Simulation summary

## Cr1 Cs1 N2 Na1 [C2/m]
r2SCAN results
calculated density: 4.27 g/cm^3
energy above the lowest-energy combination of other phases: 32 meV per atom
atomization energy per atom: 3.41 eV atom⁻¹

## TaW6Ge [P4/mmm], no spin
r2SCAN results
calculated density: 17.65 g/cm^3
atomization energy per atom: 7.34 eV atom⁻¹
Fermi-level density of states: 0.47 per eV per atom

## Al2 Nb5 W1 Zr4 [Amm2]
r2SCAN results
calculated density: 7.64 g/cm^3
energy above the lowest-energy combination of other phases: 67 meV per atom
atomization energy per atom: 5.99 eV atom⁻¹
Fermi-level density of states: 1.30 per eV per atom

## LuThNH3 [P3m1]
r2SCAN results
calculated density: 10.61 g/cm^3
energy above the lowest-energy combination of other phases: 141 meV per atom
atomization energy per atom: 4.65 eV atom⁻¹
Fermi-level density of states: 0.29 per eV per atom